1. rock-salt manganous oxide: PBEsol, at 300 K with vibrations, on the crystal relaxed again in that unit cell volume 84.16 Å³, number of formula units Z 4
2. bismuth orthovanadate (C2): PET-OMAD-S (machine-learned potential) unit cell volume (12 atoms) 179.7 Å³
3. ferroelectric lithium metaniobate (R3c): DFT (PBE) unit cell volume (hexagonal axes, Z = 6) 326.2 Å³, volume per atom 10.87 Å³
4. CaNiGeH (P4/nmm): PET-OMat-S (machine-learned potential) cell volume (Z = 2) 122.9 Å³, volume per atom 15.36 Å³
5. indium trifluoride (R-3c): PET-MAD-S 1.6 (machine-learned potential) conventional cell volume (hexagonal axes, Z = 6) 347.3 Å³, volume per atom 14.47 Å³
6. Mo3ReS8 (P-6m2): rev-vdW-DF2 unit cell volume (Z = 1) 212.7 Å³, volume per atom 17.73 Å³
7. ZnIn2 (I4/mcm): PET-OMat-S (machine-learned potential) unit cell volume 278.9 Å³, number of atoms in the cell 12
8. Cd4SeS2Te (Cm): DFT (PBEsol) unit-cell volume 445.3 Å³, number of formula units Z 2, volume per atom 27.83 Å³
9. Y2Ge2O5 (P-3m1): rVV10 unit cell volume (9 atoms) 135.7 Å³
10. TaGe2 (P6222): r2SCAN+rVV10 unit-cell volume 143.0 Å³, number of formula units Z 3
11. Pb2AlSbO6 (R3): r2SCAN+rVV10 unit cell volume (hexagonal axes, Z = 3) 465.0 Å³
12. NiIr (R-3m): DFT (PBEsol) volume of the conventional unit cell (hexagonal axes, 6 atoms) 74.71 Å³
13. Co6Ge5 (C2/m): DFT (r2SCAN) unit cell volume (Z = 4) 540.3 Å³
14. SnSi7 (Cm): hybrid DFT (HSE06) conventional cell volume (16 atoms) 346.6 Å³
15. Nb2Au4Cd3 (P-3m1): hybrid DFT (HSE06) volume of the conventional unit cell (Z = 1) 166.4 Å³
16. NbGa4 (Cmcm): DFT (PBE) unit-cell volume 335.2 Å³, number of atoms in the cell 20, volume per atom 16.76 Å³
17. GaAl3As4 (R3m): DFT-LDA cell volume V (hexagonal axes) 537.7 Å³, number of formula units Z 3
18. BaCu2SnS3Se (P1): PET-MAD-S 1.6 (machine-learned potential) cell volume (Z = 1) 199.0 Å³
19. RbSb (P21/c): r2SCAN+rVV10 unit cell volume (16 atoms) 662.1 Å³
20. low-temperature 4H-strontium manganese trioxide: r2SCAN+U unit cell volume 467.2 Å³, number of formula units Z 8
21. Hf10CoSb5 (I422): DFT (r2SCAN) unit-cell volume (32 atoms) 665.6 Å³
22. MgHf2N3 (Pnma): r2SCAN+rVV10 unit-cell volume (Z = 4) 267.1 Å³, volume per atom 11.13 Å³
23. rock-salt germanium(II) sulfide: DFT (PBE) cell volume 161.4 Å³, number of atoms in the cell 8, volume per atom 20.17 Å³
24. sodium tetrachloroindate (P3m1): r2SCAN+D4 conventional cell volume (6 atoms) 146.2 Å³